Within r2SCAN+U+rVV10, AgCo2F12 (space group P-1) is found to have a K_0 of 29 GPa. Within PBEsol, Nb4CSb2P (space group P-3m1) is found to have a K_0 of 163 GPa. Pd7B3 (space group P63mc) was studied in r²SCAN, where its K_0 equals 188 GPa. Mn3Cr2Te8 (space group P-3m1) was studied in r2SCAN+rVV10, where its K_0 equals 40 GPa. Within r²SCAN, Ti3GeC2 MAX phase is found to have a K_0 of 187 GPa. When it is measured, the bulk modulus is 169 GPa (sound velocities). La2RhZnC (space group P4/mmm) was studied in PET-MAD-S 1.6 (machine-learned potential), where its K_0 equals 90 GPa. Within r²SCAN, CaLaNi6Pd2B2 (space group P6/mmm) is found to have a K_0 of 150 GPa. Within PET-OMAD-S (machine-learned potential), InGa3AlAs5 (space group R3m) is found to have a K_0 of 61 GPa. Within r²SCAN, CaPd3Cu2 (space group P6/mmm) is found to have a K_0 of 121 GPa. Within r²SCAN, Ti4CAs2P (space group P-3m1) is found to have a K_0 of 157 GPa. GaSc4InN6 (space group P3m1) was studied in PET-OMAD-S (machine-learned potential), where its K_0 equals 192 GPa. Ta2Te2Se (space group C2/m) was studied in r2SCAN+rVV10, where its K_0 equals 47 GPa. Cs2AuH5 (space group I4mm) was studied in PBEsol+D3, where its K_0 equals 14 GPa. Within HSE06, CaTeF6 (space group C2/m) is found to have a K_0 of 21 GPa. Within r²SCAN, LaRuAsN (space group P4/nmm) is found to have a K_0 of 155 GPa. Ba2Pt (space group P-3m1) was studied in r²SCAN, where its K_0 equals 15 GPa.